Simulation summary

MACE-MPA-0 (machine-learned potential) predicts that MgZn4Se2Te3 (R3m) has a cell volume (hexagonal axes) of 848.5 Å³, a number of atoms in the cell of 30 and a volume per atom of 28.28 Å³.